DFT results

Q: What does r2SCAN+rVV10 give for C16H20Cl2NiO10 (P-1)?
A: The electric field gradient Vzz at Ni is 2.32 ×10²¹ V/m², the electric field gradient asymmetry η at the nickel nucleus is 0.56, the absolute value of eQV_zz/h at the nickel nucleus is 9.10 MHz, the highest-frequency Ni NQR line is 4.78 MHz, the electric field gradient Vzz at Cl is 35.4 ×10²¹ V/m² and the electric field gradient asymmetry η at the chlorine nucleus is 0.05.

Q: What does DFT-r2SCAN give for trigonal Eu3Cu2Zn2P4 (No. 164)?
A: The electric field gradient Vzz at Cu is 9.21 ×10²¹ V/m², the electric field gradient asymmetry η at the copper nucleus is 0.00, the absolute value of eQV_zz/h at the copper nucleus is 49.0 MHz, the highest-frequency Cu NQR line is 24.5 MHz, the electric field gradient Vzz at Zn is 1.21 ×10²¹ V/m² and the electric field gradient asymmetry η at the zinc nucleus is 0.00.

Task: estimate the DFT-r2SCAN result for SrZnGaGe2 (I-4m2).
Answer: electric field gradient Vzz at Sr 0.74 ×10²¹ V/m², electric field gradient asymmetry η at the strontium nucleus 0.00, absolute value of eQV_zz/h at the strontium nucleus 5.45 MHz, highest-frequency Sr NQR line 0.908 MHz, electric field gradient Vzz at Zn -1.00 ×10²¹ V/m² and electric field gradient asymmetry η at the zinc nucleus 0.00

Task: estimate the DFT-r2SCAN result for orthorhombic MoPt2Ge2Si (No. 26).
Answer: electric field gradient Vzz at Mo -3.88 ×10²¹ V/m², electric field gradient asymmetry η at the molybdenum nucleus 0.81, absolute value of eQV_zz/h at the molybdenum nucleus 2.06 MHz, highest-frequency Mo NQR line 0.563 MHz and electric field gradient Vzz at Si -3.51 ×10²¹ V/m²

Q: What does r2SCAN+rVV10 give for tetragonal ordered Rb1.5K0.5Po (No. 115)?
A: The electric field gradient Vzz at K is 0.129 ×10²¹ V/m², the electric field gradient asymmetry η at the potassium nucleus is 0.00, the absolute value of eQV_zz/h at the potassium nucleus is 0.188 MHz, the highest-frequency K NQR line is 0.094 MHz, the electric field gradient Vzz at Po is 5.36 ×10²¹ V/m² and the electric field gradient asymmetry η at the polonium nucleus is 0.99.

Q: What does DFT-r2SCAN give for tetragonal Pd7BiSb2 (No. 139)?
A: The electric field gradient Vzz at Bi is 9.04 ×10²¹ V/m², the electric field gradient asymmetry η at the bismuth nucleus is 0.00, the absolute value of eQV_zz/h at the bismuth nucleus is 92.2 MHz, the highest-frequency Bi NQR line is 15.4 MHz, the electric field gradient Vzz at Sb is -5.16 ×10²¹ V/m² and the electric field gradient asymmetry η at the antimony nucleus is 0.00.

Q: What does r2SCAN+rVV10 give for orthorhombic BaTeS3 (No. 33)?
A: The electric field gradient Vzz at Ba is -1.95 ×10²¹ V/m², the electric field gradient asymmetry η at the barium nucleus is 0.70, the absolute value of eQV_zz/h at the barium nucleus is 11.1 MHz, the highest-frequency Ba NQR line is 6.00 MHz, the electric field gradient Vzz at Te is -30.5 ×10²¹ V/m² and the electric field gradient asymmetry η at the tellurium nucleus is 0.06.

Task: estimate the DFT-r2SCAN result for Y2Pd9Sb (P4/mmm).
Answer: electric field gradient Vzz at Y 1.24 ×10²¹ V/m², electric field gradient asymmetry η at the yttrium nucleus 0.00, electric field gradient Vzz at Sb 0.69 ×10²¹ V/m², electric field gradient asymmetry η at the antimony nucleus 0.00, absolute value of eQV_zz/h at the antimony nucleus 9.04 MHz and highest-frequency Sb NQR line 2.71 MHz

Q: What does DFT-r2SCAN give for orthorhombic NaPaOS2 (No. 63)?
A: The electric field gradient Vzz at Na is 1.60 ×10²¹ V/m², the electric field gradient asymmetry η at the sodium nucleus is 0.31, the absolute value of eQV_zz/h at the sodium nucleus is 4.02 MHz, the highest-frequency Na NQR line is 2.04 MHz, the electric field gradient Vzz at Pa is -56.8 ×10²¹ V/m² and the electric field gradient asymmetry η at the protactinium nucleus is 0.29.

Task: estimate the DFT-r2SCAN result for cubic Cs2RbScF6 (No. 225).
Answer: electric field gradient Vzz at Cs 0.00 ×10²¹ V/m², electric field gradient Vzz at Rb 0.00 ×10²¹ V/m², electric field gradient Vzz at Sc 0.00 ×10²¹ V/m², electric field gradient Vzz at F 1.26 ×10²¹ V/m² and electric field gradient asymmetry η at the fluorine nucleus 0.00

Q: What does DFT-r2SCAN give for tetragonal LaScAg2 (No. 123)?
A: The electric field gradient Vzz at La is -16.1 ×10²¹ V/m², the electric field gradient asymmetry η at the lanthanum nucleus is 0.00, the absolute value of eQV_zz/h at the lanthanum nucleus is 80.1 MHz, the highest-frequency La NQR line is 17.2 MHz, the electric field gradient Vzz at Sc is 1.79 ×10²¹ V/m² and the electric field gradient asymmetry η at the scandium nucleus is 0.00.

Q: What does DFT-r2SCAN give for orthorhombic Zr3Nb (No. 63)?
A: The electric field gradient Vzz at Nb is 1.58 ×10²¹ V/m², the electric field gradient asymmetry η at the niobium nucleus is 0.07, the absolute value of eQV_zz/h at the niobium nucleus is 12.2 MHz and the highest-frequency Nb NQR line is 2.03 MHz.